First-principles data

According to HSE06, diffusion of interstitial W in tetragonal strontium titanate (I4/mcm, No. 140) (q = +6) (remark: In r2SCAN a form with the displaced host atom further from the guest, or the host further rearranged, lies up to 0.1 eV below the lowest compact form) has a migration barrier (in all three dimensions) of 3.62 eV. At the r²SCAN level, Co3DyP2 (Pmmn, No. 59) shows a states at the Fermi level per eV per atom of its element (Dy 5d) of 0.45, a states at the Fermi level per eV per atom of its element (Co 3d) of 0.53 and a states at the Fermi level per eV per atom of its element (P 3p) of 0.17. At the r²SCAN with HSE06 band edges level, a Bi atom occupying a Pb lattice site in PZT 80/20 (Cm, No. 8) (2a (-0.0, 0, 0.41), allowed μi giving the lowest defect ΔHf) shows a formation energy with Fermi level at valence band top (charge +1) of -2.15 eV, a formation energy with Fermi level at valence band top (charge -1) of 4.99 eV, a formation energy with Fermi level at valence band top (charge -2) of 8.60 eV and a formation energy with Fermi level at valence band top (charge -3) of 11.73 eV. At the GGA-PBEsol level, a neutral H interstitial in Ni2Pd2Co (I4/mmm, No. 139) (supercell of 25 atoms) shows a density of states within about 0.4 eV of the Fermi level of 1.277 states/eV per atom, a spin polarisation near the Fermi level of -62.40 %, a net spin moment of the cell of 18.76 μB and a largest spin moment on one atom of 1.945 μB.